* Ba₂TlSbO₆ (Fm-3m, No. 225): HSE06+SOC S (undoped, τ ∝ 1/DOS, 900 K) -530 uV/K